CaCu5In (I-4m2, #119)
functional: r2SCAN
heat of formation: -0.1 eV per atom